Q: What does r2SCAN meta-GGA give for LaNi$_{3}$Zn$_{2}$ in #191?
A: The states at the Fermi level is 0.47 per eV per atom.

Task: estimate the r2SCAN meta-GGA result for La$_{2}$Ag$_{3}$Au$_{2}$ in #12.
Answer: states at the Fermi level 0.57 per eV per atom

Q: What does r2SCAN meta-GGA give for CaTaNbIr2 in I-4m2?
A: The states at the Fermi level is 0.55 per eV per atom.

Task: estimate the r2SCAN meta-GGA result for Mn$_{3}$Sn$_{2}$ in #62.
Answer: states at the Fermi level 0.58 per eV per atom